We ran PET-OMAD-S (machine-learned potential) on monoclinic HfZrCN [Cm, #8] and found that its unit cell volume (24 atoms) is 288.6 Å³ and its volume per atom is 12.03 Å³. When cubic IrAu7 [Fm-3m, #225] is calculated with hybrid DFT (HSE06), the unit cell volume (32 atoms) is 544.6 Å³. When Cs4NaLi3Se4 [I-42m] is calculated with DFT (PBEsol), the unit cell volume is 699.5 Å³ and the number of formula units Z is 2. When tetragonal AuO2 [I4_1/amd, #141] is calculated with MACE-MPA-0 (machine-learned potential), the unit cell volume (Z = 4) is 174.6 Å³. We ran DFT (PBEsol) on Al2STe2 [I41md] and found that its unit cell volume (Z = 4) is 673.8 Å³ and its volume per atom is 33.69 Å³. When orthorhombic AgRu [Pmmn, #59] is calculated with DFT (PBEsol), the unit cell volume is 59.57 Å³, the number of formula units Z is 2 and the volume per atom is 14.89 Å³. We ran PET-MAD-S 1.6 (machine-learned potential) on trigonal Zr6Ge2N [P-31m, #162] and found that its unit cell volume (Z = 1) is 185.8 Å³. We ran PET-MAD-S 1.6+D3(BJ) (machine-learned potential) on rhombohedral InTe [R3m, #160] and found that its unit cell volume (hexagonal axes, Z = 6) is 422.5 Å³ and its volume per atom is 35.21 Å³.